When Y3As2PO12 (C222) is calculated with r²SCAN (remark: doubtful: the cell and its end members may not have kept one structure), the formation energy referenced to the P6222 phases of YPO4 and YAsO4 is 1.683 meV per atom.